DFT results

At the BLYP level, intermetallic LiPt [P-6m2] shows a bulk resistivity × MFP, c direction of 39.31 10⁻¹⁶ Ω m².
According to GGA-PBEsol, intermetallic Cu2Al3 [P-3m1] (-1% isotropic strain within the (0001) plane) has a bulk resistivity × MFP, c direction of 14.62 10⁻¹⁶ Ω m², an E_strain of 2.517 meV/atom and a mean biaxial stress (tension positive) of -2.836 GPa.
At the r2SCAN meta-GGA level, L11 PtCu [R-3m] (at 20 GPa) shows a bulk resistivity × MFP, c direction of 14.37 10⁻¹⁶ Ω m².
According to r2SCAN meta-GGA, AlB2 (aluminium diboride) [P6/mmm] has a bulk resistivity × MFP, c direction of 6.742 10⁻¹⁶ Ω m².
According to GGA-PBEsol, the hafnium germanide Hf2Ge [I4/mcm] has a bulk resistivity × MFP, c direction of 10.15 10⁻¹⁶ Ω m².
At the GGA-PBEsol level, intermetallic TaMo [P4/mmm] (3/3 superlattice) shows a bulk resistivity × MFP, c direction of 10.86 10⁻¹⁶ Ω m².
According to r2SCAN meta-GGA, AlB2-type titanium diboride [P6/mmm] has a bulk resistivity × MFP, c direction of 27.63 10⁻¹⁶ Ω m².
At the GGA-PBEsol level, Mo2NbCN2 [P3m1] (on the lattice of Ta2NbCN2) shows a bulk resistivity × MFP, c direction of 23.35 10⁻¹⁶ Ω m².